Computed values

With r2SCAN meta-GGA, we obtain for the (011̄2) face of rhombohedral Hf₃NbAl₈ (R3m, rhombohedral) (2 Hf termination above 2 Al and, on the other side, 6 Al termination above HfNb) a mean surface energy of 1.57 J/m² and a mean tensile surface stress averaged over directions of 2.5 N/m.
With r2SCAN meta-GGA, we obtain for monoclinic Ca₂Pt₂Bi (C2/c, monoclinic) a mean interband ε2 from 800 to 2500 nm of 20.
With HSE06 hybrid DFT, we obtain for antimony substituting for magnesium in cubic Mg₆TiO₈ (Fm3̄m, cubic) (sublattice concentration 1/24) (remark: doubtful) a net spin moment of the cell of 1 μB.
Calculations on monoclinic RuAsTe (P2₁/c, monoclinic) with r2SCAN meta-GGA yield an electron Frohlich coupling of 0.323, an electron polaron binding of 11 meV, an electron polaron mass of 0.79 m_e, a hole Frohlich coupling of 0.278, a hole polaron binding of 9.2 meV and a hole polaron mass of 0.70 m_e.
With r2SCAN meta-GGA, we obtain for NbPd8 (I4/mmm) a resistivity at 300 K (a) of 8.0 μΩ cm and a resistivity at 300 K (c) of 9.9 μΩ cm.
With r2SCAN meta-GGA, we obtain for triclinic Zn₃Ga₁₂Al (P1̄, triclinic) a states at the Fermi level of 0.30 per eV per atom.
Calculations on orthorhombic SnTe (Cmcm, orthorhombic) with r2SCAN+rVV10 yield an absorption of a small sphere in water (400 to 700 nm) of 7.4 μm²/μm³ and an absorption of a small sphere in water (700 to 1350 nm) of 1.4 μm²/μm³.
With r2SCAN meta-GGA, we obtain for monoclinic Y₄Ni₂In₅ (P2/m, monoclinic) a wavelength (dip in reflectance) of 410 nm and a reflectance (dip in reflectance) of 47 %.
Calculations on KLiPaTe3 (Cmcm) with r2SCAN+rVV10 yield an energy above hull of 0.0 meV/atom, a cohesive energy of 4.02 eV/atom, a density of 5.50 g/cm³ and a formation energy with spin-orbit coupling of -1.200 eV/atom.
Calculations on orthorhombic Sc₃MgPt₂ (Pmc2₁, orthorhombic) with r2SCAN meta-GGA (remark: metallic, and in good metals electrons carry most of the heat) yield a bulk over shear modulus of 4.32, a longitudinal sound speed of 3.98 km/s, a transverse sound speed of 1.67 km/s, a mean sound speed of 1.89 km/s, a Debye temperature of 208 K and a minimum lattice thermal conductivity of 0.55 W/(m K).
Calculations on LaCo2Ir2B4 (P-4) with r2SCAN meta-GGA yield an energy of formation of -0.51 eV per atom.
With r2SCAN meta-GGA, we obtain for MnPt3Cu (Cmcm) a plasma frequency of 4.44 eV, a rms Fermi velocity of 4.81 ×10⁵ m/s, a resistivity times mean free path of 13.1 ×10⁻¹⁶ Ω m², a lowest plasma frequency of 3.57 eV, a highest plasma frequency of 5.00 eV and a resistivity times mean free path along best axis of 10.8 ×10⁻¹⁶ Ω m².
With r2SCAN meta-GGA, we obtain for triclinic Cs₂Pd(SO₄)₂ (P1̄, triclinic) an electron mass (along a) of 3.2 m_e.
Calculations on tetragonal HoRu₂Ge₂ (I4/mmm, tetragonal) with r2SCAN meta-GGA yield a field gradient Vzz (Ru) of 4.54 ×10²¹ V/m², a field gradient's asymmetry (Ru) of 0.00, a quadrupole coupling size (Ru) of 50.5 MHz, a highest NQR line (Ru) of 15.2 MHz, a field gradient Vzz (Ge) of 6.54 ×10²¹ V/m² and a field gradient's asymmetry (Ge) of 0.00.
With r2SCAN+D4, we obtain for trigonal Al₄V₂O₁₁ (P321, trigonal) (temperature: 300) a lattice thermal conductivity in its best direction at 300 K by the Boltzmann equation in r2SCAN of 11.98 W/(m K), a mean lattice thermal conductivity with one isotope of each element at 300 K by the Boltzmann equation in r2SCAN of 8.67 W/(m K), a share of the heat-carrying phonons' scattering that is by four-phonon collisions at 300 K by the Boltzmann equation in r2SCAN of 6.8 %, a free path beyond which half of the heat is carried at 300 K by the Boltzmann equation in r2SCAN of 42.7 nm, a lattice thermal conductivity along a at 300 K by the Boltzmann equation in r2SCAN of 11.98 W/(m K) and a lattice thermal conductivity along b at 300 K by the Boltzmann equation in r2SCAN of 11.98 W/(m K).
With r2SCAN+rVV10, we obtain for hexagonal MnMoS₄ (P6̄m2, hexagonal) an energy above hull of 85 meV/atom, a cohesive energy of 4.44 eV/atom and a density of 4.34 g/cm³.
With r2SCAN + spin-orbit coupling, we obtain for electrons as charge carriers in orthorhombic Li₅ReN₄ (Pmmn, orthorhombic) a Seebeck coefficient at 600 K (doping 1e+18 per cm³) of -692 μV/K, a Seebeck coefficient at 600 K (doping 1e+19 per cm³) of -494 μV/K, a Seebeck coefficient at 600 K (doping 1e+20 per cm³) of -299 μV/K and a Seebeck coefficient at 600 K (doping 1e+21 per cm³) of -130 μV/K.
Calculations on tetragonal Ta₄AlW₅ (P4/mmm, tetragonal) (under biaxial strain of -0.5% in the (001) plane) with SevenNet-0 (machine-learned potential) (remark: without LO-TO splitting) yield a top optical phonon of 315 cm⁻¹.
Calculations on Ca3Au2Zn3 (Cmcm) with r2SCAN meta-GGA yield a states at the Fermi level per eV per atom of its element (Ca 3d) of 0.58, a states at the Fermi level per eV per atom of its element (Au 5d) of 0.049 and a states at the Fermi level per eV per atom of its element (Zn 3d) of 0.005.
With DFT (PBEsol), we obtain for the (100) surface of Ag2HgSiSe4 (I-42m) (5.8 Å film) a surface energy of 0.39 J/m².
Calculations on orthorhombic Ta₃WCo₂ (Fmm2, orthorhombic) (under biaxial strain of +1.5% in the (001) plane) with r2SCAN meta-GGA yield a volume of 15.2 Å³ per atom.
With HSE06 hybrid DFT, we obtain for orthorhombic WNbCN (Pmma, orthorhombic) a density of states within about 0.2 eV of the Fermi level of 0.151 states/eV per atom.
With r2SCAN+rVV10, we obtain for orthorhombic Ba₂GaAsTe₅ (Pnma, orthorhombic) a distance to the next valence band of 0.00 eV.
With r2SCAN meta-GGA, we obtain for cubic PdAs₃ (Im3̄, cubic) a states at the Fermi level per eV per atom of its element (Pd 4d) of 0.59, a states at the Fermi level per eV per atom of its element (As 4s) of 0.10 and a states at the Fermi level per eV per atom of its element (As 4p) of 0.41.